## Pnma Ni2Si(101) on Pnma SrHfO3(001)
r²SCAN+rVV10 results
smallest cross-interface atomic separation: 1.71 Å
potential step due to the interface dipole: 1.61 eV

## TaFeIr2 (P4/mmm)
r²SCAN results
N(EF) including spin-orbit coupling: 0.39 per eV per atom
cohesive energy with SOC: 6.75 eV/atom